1. HfPt₂Se₃Te₃ (P3m1): rVV10 unit cell volume (Z = 1) 230.2 Å³, volume per atom 25.58 Å³